Ca5As4 (Cmce), at 300 K | r2SCAN+rVV10 | median mean free path Λ of thermal energy carriers 18 nm | v$_{median}$ of heat-carrying phonons 2.6 km/s | median τ$_{ph}$ (heat carriers) 5.6 ps
As$_2$P (C2/m, No. 12), at 600 K | r2SCAN+rVV10 | median mean free path Λ of thermal energy carriers 30 nm | v$_{median}$ of heat-carrying phonons 2.3 km/s | median τ$_{ph}$ (heat carriers) 11 ps